According to r2SCAN, hexagonal ZrRuP has a 1D u_rms(Zr) at 298 K of 0.064 Å, a 1D u_rms(Ru) at 298 K of 0.069 Å and a 1D u_rms(P) at 298 K of 0.067 Å.
According to r2SCAN+rVV10, BaAsF [No. 63] has a 1D u_rms(Ba) at 298 K of 0.102 Å, a 1D u_rms(As) at 298 K of 0.120 Å and a 1D u_rms(F) at 298 K of 0.115 Å.
According to r2SCAN, Sr2Ag2ZrS5 [C2/m] has a 1D u_rms(Ag) at 298 K of 0.203 Å, a 1D u_rms(Sr) at 298 K of 0.106 Å, a 1D u_rms(Zr) at 298 K of 0.108 Å and a 1D u_rms(S) at 298 K of 0.106 Å.
According to r2SCAN+rVV10, SrCa5Se6 [C2/m] has a 1D u_rms(Sr) at 298 K of 0.091 Å, a 1D u_rms(Ca) at 298 K of 0.097 Å and a 1D u_rms(Se) at 298 K of 0.091 Å.
According to r2SCAN, cubic pyrochlore Y2Ge2O7 has a 1D u_rms(Y) at 298 K of 0.068 Å, a 1D u_rms(Ge) at 298 K of 0.051 Å and a 1D u_rms(O) at 298 K of 0.065 Å.
According to r2SCAN, Hf5BN4 [No. 87] has a 1D u_rms(Hf) at 298 K of 0.052 Å, a 1D u_rms(B) at 298 K of 0.058 Å and a 1D u_rms(N) at 298 K of 0.061 Å.
According to r2SCAN, NaSrBO3 [No. 14] has a 1D u_rms(Na) at 298 K of 0.099 Å, a 1D u_rms(Sr) at 298 K of 0.087 Å, a 1D u_rms(B) at 298 K of 0.079 Å and a 1D u_rms(O) at 298 K of 0.102 Å.